First-principles data

1. sodium cadmium scandium fluoride NaCd2ScF8 in #65: r2SCAN shifted to the HSE06 gap index of refraction along a at a wavelength of 589 nm 1.47, index of refraction for b-polarized light (589 nm) 1.48, nc(589 nm) 1.51